Within DFT (r2SCAN), Ag2 In1 in P6_3/mmc is found to have a unit cell volume of 114.6 Å³, a number of atoms in the cell of 6 and a volume per atom of 19.10 Å³.

C3 Ta2 Ti2 in C2/m was studied in DFT-PBEsol, where its unit cell volume (Z = 2) equals 165.5 Å³.

Within MACE-MPA-0+D3(BJ) (machine-learned potential), Cd1 O4 Sn1 Zn1 in Pmma is found to have a unit cell volume of 183.4 Å³ and a number of atoms in the cell of 14.

Bi2 Cl2 S1 Te1 in P3m1 was studied in r²SCAN+D3(BJ), where its unit cell volume (Z = 1) equals 183.3 Å³.

lanthanum metal in Im-3m was studied in DFT-PBEsol, where its unit cell volume (2 atoms) equals 70.03 Å³ and its volume per atom equals 35.01 Å³.

Within MACE-MPA-0 (machine-learned potential), NiFe in P-6m2 is found to have a unit cell volume of 22.81 Å³ and a number of atoms in the cell of 2.

Within r²SCAN+SOC, eta-AuSn4 in Ccce is found to have a unit cell volume of 508.1 Å³, a number of atoms in the cell of 20 and a volume per atom of 25.41 Å³.

Within DFT (r2SCAN), Ir1 Mo2 Ni1 in Pmm2 is found to have a unit cell volume of 55.76 Å³ and a number of formula units Z of 1.

Within DFT-PBEsol, Cd1 Mg1 O3 Zn1 in Imm2 is found to have a unit cell volume of 157.8 Å³, a number of atoms in the cell of 12 and a volume per atom of 13.15 Å³.

Ca1 Co1 H3 in Pm-3m was studied in DFT (r2SCAN), where its unit cell volume (5 atoms) equals 43.75 Å³ and its volume per atom equals 8.750 Å³.

Br1 Cl5 Cs2 Ru1 in I4mm was studied in DFT (r2SCAN), where its unit cell volume (Z = 2) equals 557.0 Å³.

Within DFT-PBE, Co in Fm-3m is found to have a unit cell volume (4 atoms) of 43.94 Å³.

Within SevenNet-0 (machine-learned potential), Ge3 Si5 in I-42m is found to have a unit cell volume (16 atoms) of 344.2 Å³ and a volume per atom of 21.51 Å³.

Na2 Sr2 Zn1 in I4/mmm was studied in DFT (r2SCAN), where its unit cell volume (10 atoms) equals 374.5 Å³ and its volume per atom equals 37.45 Å³.

Be1 Nb2 Si1 in P2_1/m was studied in DFT (r2SCAN), where its unit cell volume equals 114.4 Å³, its number of atoms in the cell equals 8 and its volume per atom equals 14.30 Å³.

Cd1 Cs2 La2 S6 Zn1 in Amm2 was studied in PET-OMat-S+D3(BJ) (machine-learned potential), where its unit cell volume equals 712.4 Å³ and its number of atoms in the cell equals 24.